MgAu4Zn3 (space group P4/mmm) by r2SCAN => density of electronic states at εF 0.24 per eV per atom
BaCaGa2Si2 (space group P63/mmc) by r2SCAN => density of electronic states at εF 0.37 per eV per atom
GaIn3IrSr (space group Pmma) by r2SCAN => density of electronic states at εF 0.29 per eV per atom
ordered YCu2Ge0.5Si1.5 (space group P-4m2) by r2SCAN => density of electronic states at εF 0.33 per eV per atom
HfRhSn (space group P-62c) by r2SCAN => density of electronic states at εF 0.38 per eV per atom
Co2RuZr8 (space group C2/m) by r2SCAN => density of electronic states at εF 0.73 per eV per atom
Mg4SrY3 (space group P4/mmm) by r2SCAN => density of electronic states at εF 0.88 per eV per atom
GeLa3Te2 (space group Immm) by r²SCAN+rVV10 => density of electronic states at εF 0.36 per eV per atom
BaAg2U2S7 (space group I4/mmm) by r²SCAN+rVV10 => density of electronic states at εF 0.14 per eV per atom
alpha″-Fe8N by r2SCAN => density of electronic states at εF 0.36 per eV per atom
BaIn2Sn9 (space group R-3m) by r2SCAN => density of electronic states at εF 0.51 per eV per atom
CuNbRu2 (space group P4/mmm) by r2SCAN => density of electronic states at εF 0.86 per eV per atom
As4La8PSe3 (space group R-3m) by r²SCAN+rVV10 => density of electronic states at εF 0.35 per eV per atom
Pt3SSe4Y8 (space group R-3m) by r2SCAN => density of electronic states at εF 0.66 per eV per atom
Ga2PPd6 (space group P-62m) by r2SCAN => density of electronic states at εF 0.33 per eV per atom
Sr2Rh12P7 (space group P-3) by r2SCAN => density of electronic states at εF 0.62 per eV per atom